tetragonal Mg₂Hg₂In [I4mm]; PBE; density: 8.17 g/cm³; energy above competing phases: 40 meV/atom; cohesive energy: 1.28 eV/atom; states at Fermi level: 0.36 per eV per atom
Sc2VSi2 [Immm]; PBE; density: 3.71 g/cm³; energy above competing phases: 149 meV/atom; cohesive energy: 5.14 eV/atom; states at Fermi level: 0.76 per eV per atom
CdSi2Te [P2221]; r2SCAN; density: 4.57 g/cm³; energy above competing phases: 439 meV/atom; cohesive energy: 3.01 eV/atom; states at Fermi level: 0.03 per eV per atom
LiSn [P2/m]; r2SCAN; density: 5.07 g/cm³; energy above competing phases: -19 meV/atom; cohesive energy: 2.75 eV/atom; states at Fermi level: 0.26 per eV per atom
tetragonal SrMnCu₂As₂ [P4/nmm]; r2SCAN; density: 6.06 g/cm³; cohesive energy: 3.59 eV/atom; states at Fermi level: 0.01 per eV per atom
ScInS2 [R-3m]; r2SCAN; density: 4.10 g/cm³; cohesive energy: 4.58 eV/atom
orthorhombic HgUO₄ [Cmmm]; r²SCAN+rVV10; density: 9.21 g/cm³; energy above competing phases: -2 meV/atom; cohesive energy: 5.34 eV/atom
cubic carnegieite NaAlSiO₄; r²SCAN+rVV10; density: 2.41 g/cm³; energy above competing phases: 23 meV/atom; cohesive energy: 5.99 eV/atom [observed: NaAlSiO4 (nepheline, hexagonal, P63): density = 2.619 g/cm³]
trigonal PbReO₄I [P3m1]; r²SCAN+rVV10; density: 5.65 g/cm³; cohesive energy: 4.89 eV/atom
willemite-II silicon nitride; PBE; density: 3.41 g/cm³; energy above competing phases: 99 meV/atom; cohesive energy: 5.93 eV/atom [observed: Si3N4 (hexagonal): density = 3.2 g/cm³ (293 K), cohesive energy = 5.93 eV per atom (atomization energy from thermochemical data at 298 K)]
rhombohedral lithium metaborate (LiBO₂) [R-3]; r2SCAN; density: 2.12 g/cm³; energy above competing phases: 57 meV/atom; cohesive energy: 5.87 eV/atom [observed: LiBO2 (P21/c): density = 2.18 g/cm³]
orthorhombic LiTl₃F₄ [Cmm2]; r²SCAN+rVV10; density: 7.33 g/cm³; energy above competing phases: 101 meV/atom; cohesive energy: 3.63 eV/atom
rhombohedral Li₅AlSi [R3m]; PBE; density: 1.39 g/cm³; energy above competing phases: 5 meV/atom; cohesive energy: 2.51 eV/atom; states at Fermi level: 0.18 per eV per atom
hexagonal Ba₂CaBr₆ [P-62m]; r²SCAN+rVV10; density: 4.77 g/cm³; energy above competing phases: 17 meV/atom
Pd3Se4Cl2 [C2/m]; optB86b-vdW; density: 5.94 g/cm³; energy above competing phases: 42 meV/atom
BiSbBr2F4 [P1]; r²SCAN+rVV10; density: 6.16 g/cm³; cohesive energy: 3.41 eV/atom
tetragonal Cs₃LuCl₆ [I4/m]; r2SCAN; density: 3.46 g/cm³; energy above competing phases: 32 meV/atom; cohesive energy: 3.86 eV/atom
ThIrP [P3m1]; PBEsol; density: 13.00 g/cm³; states at Fermi level: 0.46 per eV per atom
monoclinic lithium metaplumbate (Li₂PbO₃) [C2/c]; r2SCAN; density: 6.86 g/cm³; energy above competing phases: 8 meV/atom; cohesive energy: 3.97 eV/atom
rhombohedral CoAl₃O₆ [R3]; r2SCAN; density: 4.60 g/cm³; energy above competing phases: 24 meV/atom; cohesive energy: 6.04 eV/atom
BaSi4 [R-3m]; r2SCAN; density: 3.50 g/cm³; cohesive energy: 4.30 eV/atom; states at Fermi level: 0.144 per eV per atom
hexagonal LiTl₂ [P6₃/mcm], ISPIN = 1; r2SCAN; density: 8.97 g/cm³; cohesive energy: 1.99 eV/atom; states at Fermi level: 0.429 per eV per atom
Na2Sr2Hg [I4/mmm]; PBEsol; density: 3.82 g/cm³; states at Fermi level: 0.44 per eV per atom
LiNb2S4 [P-3m1]; r2SCAN; density: 4.29 g/cm³; energy above competing phases: 29 meV/atom; cohesive energy: 5.14 eV/atom; states at Fermi level: 0.40 per eV per atom